Calculated properties

crystal	functional	ambipolar charge-carrier mobility (μ<sub>amb</sub>) [cm²/(V s)]
B3 BeTe	PBEsol, with HSE06's band energies	678